DFT results

[PBEsol+DMFT at 600 K] FeCsF3 (space group C2/c, monoclinic): DMFT fractional weight of one magnetic ion species in the states at the poorer gap edge = 94 %